RhBO3 (R-3c); r2SCAN, from the elastic constants; longitudinal sound velocity vl (polycrystalline average): 8.08 km/s; transverse elastic wave velocity vt of the polycrystalline material: 4.46 km/s; elastic Debye temperature: 696 K
SrCdAsF (P4/nmm); r2SCAN+rVV10; computed band gap Eg: 1.42 eV
LiFeZnP2 (Pccm); r²SCAN; total magnetic moment per atom: 0.00 μ_B/atom
As2S3 (P21/c), two-dimensional crystal, 2-layer-thick film; PBEsol+D3(BJ); computed band gap Eg: 1.67 eV [measured: bulk As2S3 (monoclinic, P21/c): band gap 2.5 eV]